First-principles data

* orthorhombic Ir5RuV6 (space group Cmmm): r2SCAN logarithmic volume derivative of the magnetic moment 5.59, bulk modulus B 267 GPa
* monoclinic MnWV4 (space group P2/m): r2SCAN logarithmic volume derivative of the magnetic moment 4.51
* monoclinic TaSr3O6 (space group P21/c): r2SCAN logarithmic volume derivative of the magnetic moment 0.21, bulk modulus B 106 GPa
* rhombohedral AuCuO2 (space group R-3m): r2SCAN logarithmic volume derivative of the magnetic moment 0.14, bulk modulus B 160 GPa
* Mg6CrVO8 (space group P4/mmm): r2SCAN+U logarithmic volume derivative of the magnetic moment 0.11, bulk modulus B 169 GPa
* V7Ge (space group I4/mmm): r2SCAN logarithmic volume derivative of the magnetic moment 7.61, bulk modulus B 160 GPa
* hexagonal RuCrAs (space group P-62m): r2SCAN logarithmic volume derivative of the magnetic moment 0.73, bulk modulus B 174 GPa
* CrRh5Pt2 (space group I4/mmm): r2SCAN logarithmic volume derivative of the magnetic moment 2.82, bulk modulus B 252 GPa
* double perovskite IrMgLa2O6: r2SCAN logarithmic volume derivative of the magnetic moment 0.43, bulk modulus B 158 GPa
* orthorhombic GdLiO2 (space group Pnma): r2SCAN logarithmic volume derivative of the magnetic moment 0.02, bulk modulus B 119 GPa
* orthorhombic NiNd2O4 (space group Cmce): r2SCAN+U (remark: 4f moments left out) logarithmic volume derivative of the magnetic moment 0.09, bulk modulus B 153 GPa
* tetragonal RhMnLaP2 (space group I-4m2): r2SCAN logarithmic volume derivative of the magnetic moment 0.53, bulk modulus B 96.3 GPa
* Ni2Pt3Au (space group P4/mmm): r2SCAN logarithmic volume derivative of the magnetic moment 1.23, bulk modulus B 214 GPa
* monoclinic Ni6CoZr2 (space group C2/m): r2SCAN logarithmic volume derivative of the magnetic moment 2.32, bulk modulus B 187 GPa
* MnFeNi6 (space group P4/mmm): r2SCAN logarithmic volume derivative of the magnetic moment 0.60, bulk modulus B 197 GPa
* orthorhombic FeTaGe (space group Pnma): r2SCAN logarithmic volume derivative of the magnetic moment 1.24, bulk modulus B 184 GPa